Simulation summary

At the DFT-r2SCAN level, ScBC (space group P-6m2, No. 187) shows a total spin moment of 0.00 μB per formula unit. According to DFT-PBE, the Nd-Mg compound Nd3Mg13 (space group R3m, No. 160) (remark: 4f moments left out) has a total spin moment of 0.00 μB/formula unit. According to DFT-r2SCAN, Heusler Mn2VAl has a magnetic moment of 4.18 μB per formula unit. According to DFT-r2SCAN, LiIrO3 (space group C2/m) has a net moment of 0.00 μB per formula unit. At the DFT-r2SCAN level, YCoGe (yttrium cobalt germanide) (space group P4/nmm, No. 129) shows a total spin moment of 0.00 μB per formula unit. At the DFT-r2SCAN level, YCu2O4 (yttrium copper oxide) (space group C2/c, No. 15) shows a total magnetic moment of 0.00 μB/formula unit. According to DFT-r2SCAN, Sr2AuF6 (strontium gold fluoride) (space group Cmce, No. 64) has a magnetic moment of 0.00 μB/formula unit. At the DFT-r2SCAN level, Cr4AlB5 (chromium aluminum boride) (space group Amm2, No. 38) shows a total spin moment of 0.00 μB per formula unit.